Compound	Space group	Method	Result
BaO<sub>6</sub>PV	P2<sub>1</sub>/c	r2SCAN	number of electrons in occupied 2p states per O atom 4.9; O 2p-band center vs. VBM (occupied states) -2.46 eV
C<sub>16</sub>H<sub>20</sub>N<sub>10</sub>O<sub>4</sub>S<sub>2</sub>Zn	P-1	r2SCAN+rVV10	number of electrons in occupied 2p states per N atom 3.7; N 2p-band center vs. VBM (occupied states) -4.66 eV; number of electrons in occupied 1s states per H atom 0.6; H 1s-band center vs. VBM (occupied states) -6.85 eV; number of electrons in occupied 3p states per S atom 4.3; S 3p-band center vs. VBM (occupied states) -1.61 eV
MoPd<sub>6</sub>Pt	Amm2	r2SCAN	number of electrons in occupied 4d states per Mo atom 5.0; occupied Mo 4d band center relative to the Fermi level -3.11 eV; number of electrons in occupied 4d states per Pd atom 9.3; occupied Pd 4d band center relative to the Fermi level -2.93 eV; number of electrons in occupied 5d states per Pt atom 8.9; occupied Pt 5d band center relative to the Fermi level -3.55 eV
W3Mo3B4	Amm2	r2SCAN	number of electrons in occupied 5d states per W atom 4.8; occupied W 5d band center relative to the Fermi level -3.85 eV; number of electrons in occupied 4d states per Mo atom 5.1; occupied Mo 4d band center relative to the Fermi level -3.94 eV; number of electrons in occupied 2p states per B atom 2.5; occupied B 2p band center relative to the Fermi level -5.01 eV
As<sub>2</sub>O<sub>9</sub>Sr<sub>2</sub>Ti	Cc	r2SCAN	number of electrons in occupied 2p states per O atom 5.0; O 2p-band center vs. VBM (occupied states) -2.10 eV
Cs2Cu2ZrSe4	C222	r2SCAN+rVV10	number of electrons in occupied 5p states per Cs atom 6.0; Cs 5p-band center vs. VBM (occupied states) -8.58 eV; number of electrons in occupied 3d states per Cu atom 9.8; Cu 3d-band center vs. VBM (occupied states) -1.57 eV; number of electrons in occupied 4d states per Zr atom 3.0; number of electrons in occupied 4p states per Se atom 4.8
Mn<sub>4</sub>N<sub>12</sub>OP<sub>6</sub>	I-43m	r2SCAN	number of electrons in occupied 2p states per N atom 4.4; N 2p-band center vs. VBM (occupied states) -4.34 eV
GeIrV	F-43m	r2SCAN	number of electrons in occupied 3d states per V atom 3.8; V 3d-band center vs. VBM (occupied states) -1.68 eV; number of electrons in occupied 5d states per Ir atom 8.0; Ir 5d-band center vs. VBM (occupied states) -3.34 eV; number of electrons in occupied 4s states per Ge atom 1.4; Ge 4s-band center vs. VBM (occupied states) -9.02 eV